Simulation summary

formula; space group; method; remark; magnetic moment [μB per formula unit]
Pd3InSi4; P6/mmm; r²SCAN; -; 0.00
Co2OTe; P3m1; r²SCAN; another spin order may be lower; 4.00
ZrCuGa2; P4/mmm; r²SCAN; -; 0.00
AlSbO3; R-3; rev-vdW-DF2; -; 0.00
clinopyroxene CaFeGe2O6; -; r²SCAN+U; -; 0.00
Sc3Ni4Ge4; Immm; r²SCAN; -; 0.00
MnPt4Co4; I4/mmm; r²SCAN; another spin order may be lower; 12.73
Mn3NiC; Pm-3m; r²SCAN; -; 0.00
rutile CoF2; -; r²SCAN+U; -; 0.00
ZrVN; P4/nmm; r²SCAN; -; 0.00
CsTl2MoBr8; P2/m; r²SCAN+U+rVV10; -; 0.00
CrAlP2; I-42d; PBE; -; 3.0
Ti2Cu2Ga; P4/mbm; r²SCAN; -; 0.00
CeP5; P21/m; PBEsol+SOC; -; 0.03
Ru2Ir3ZnAlSi3; C2/m; r²SCAN; -; 0.00
La3Ti2N5I2; I4/mmm; r²SCANh; -; 0.00
PtZnGe; Pnma; r²SCAN; -; 0.00
Sr3Pt2Sn2; Pbcm; r²SCAN; -; 0.00
Fe2PtPd; I4/mmm; r²SCAN; another spin order may be lower; 7.21
La2SnS5; Pbam; r²SCAN+rVV10; -; 0.00
NaPdF3; Cmcm; PBE; -; 0.00
EuRhB; I4/mmm; PBE; -; 0.00
PdNi2Ga; P4/mmm; TM; -; 0.84
monoclinic ScOF; -; r²SCAN+rVV10; -; 0.00
RbLiTiO3; Cmcm; PBEsol; -; 0.00
ZrSbAs; Pnma; r²SCAN+rVV10; -; 0.00
Fe4SiO5(PO4)F; I-4m2; r²SCAN+U; -; 0.00
K2ZnI4; P21/m; r²SCAN+rVV10; -; 0.00
cubic antiperovskite Li3OCl; -; r²SCAN+rVV10; -; 0.00
Mo5Se8; R3m; r²SCAN+rVV10; the magnetic order is undecided; 0.69
Zn3Al2O6; R3m; r²SCAN; -; 0.00
KFeCl3; Pnma; r²SCAN+U+rVV10; -; 0.00